Calculated properties

Within DFT-PBE, Hf2ZrNbO8 (hafnium zirconium niobium oxide) (Pmm2, No. 25) is found to have a cell volume (Z = 1) of 134.6 Å³.

the Ti-In compound Ti3In (Pm-3m, No. 221) was studied in HISS, where its cell volume (4 atoms) equals 71.30 Å³.